Q: What does r2SCAN give for a (221) slab of Heusler CuAuZn₂ (#225)?
A: The work function is 4.45 eV.